r2SCAN+U gives the CoO₆RuSr₃(110) surface (C2/c, monoclinic) (terminated by Sr over O and O, from the bulk band edges) a surface ionisation energy of 2.75 eV.
r²SCAN predicts that the BaO₆Sr₅(131) surface (C2/m, monoclinic) (terminated by BaO6Sr5 over BaO6Sr5, from the bulk band edges) has a surface ionisation energy of 3.79 eV.
r²SCAN gives the (101) surface of RbCaCl3 (P4/mbm) (4.4 Å film) a surface ionisation energy of 7.19 eV.
r²SCAN predicts that the AsN₃Th₃(112̄3) surface (R3̄, rhombohedral) has a surface ionisation energy of 4.08 eV.
HSE06 predicts that the (010) surface of Na3LiP2O7 (C2221) (ending in Li over half a plane of Na and 2 O, from the bulk band edges) has a surface ionisation energy of 6.47 eV.
r²SCAN gives the (101) surface of K2ZrTe3 (P21/m) a surface ionisation energy of 4.45 eV.
r²SCAN gives the lithium metazirconate(010) surface (Cmmm, orthorhombic) (19.0 Å film) a surface ionisation energy of 6.22 eV.
HSE06 predicts that the (100) surface of jadeite (NaAlSi2O6) (C2/c) (ending in half a plane of NaAl over O, from the bulk band edges) has a surface ionisation energy of 6.37 eV.
HSE06 predicts that the UH₁₂C₈O₆(111) surface (P1̄, triclinic) (terminated by O (out of CO) over H, C, O, H, HCO, C (out of CO) and H, from the bulk band edges) has a surface ionisation energy of 9.58 eV.
PBEsol gives the (100) surface of Al2TeSe4 (I4/m) (11.2 Å film) a surface ionisation energy of 5.66 eV.
r2SCAN+rVV10 gives the C₁₂H₁₂HoNaO₁₂(110) surface (C222₁, orthorhombic) (terminated by 2 H (out of H₂O) over O (out of H₂O) and H, from the bulk band edges) (remark: 4f levels left out) a surface ionisation energy of 6.61 eV.
r2SCAN+rVV10 gives the AlCCl₄CuO(010) surface (P1̄, triclinic) (terminated by a half layer of Cl over O, from the bulk band edges) a surface ionisation energy of 7.12 eV.
r²SCAN gives the rubidium fluorosilicate(110) surface (Fm3̄m, cubic) (terminated by 2 F over Rb₂SiF₂, from the bulk band edges) a surface ionisation energy of 8.91 eV.
HSE06 gives the (001) surface of BaMn2As2 (I4/mmm) (ending in half a plane of Ba over As, from the bulk band edges) (remark: The ionisation energy lies outside the usual range, so it may be wrong) a surface ionisation energy of 1.69 eV.
r2SCAN+U gives the βII-lithium manganese orthosilicate(120) surface (terminated by Li over MnO, O and LiO, from the bulk band edges) a surface ionisation energy of 4.96 eV.
HSE06 gives the (100) surface of Ca2SiS4 (Pnma) (ending in Ca over 2 S, from the bulk band edges) a surface ionisation energy of 7.13 eV.